Computed values

| Crystal | Space group | Method | Unit-cell volume (hexagonal axes) [Å³] | Number of atoms in the cell | Volume per atom [Å³] |
|---|---|---|---|---|---|
| MnTiTe2 | R-3m | r2SCAN meta-GGA | 296.5 | 12 | 24.71 |